Computed values

RhRu4Ni3 (P2/m) was studied in DFT-r2SCAN, where its volume of the conventional unit cell equals 100.7 Å³ and its number of atoms in the cell equals 8.